Computed values

TiPdAuIn (F4̄3m); PET-OMat-S (machine-learned potential); cell volume: 281.9 Å³; number of atoms in the cell: 16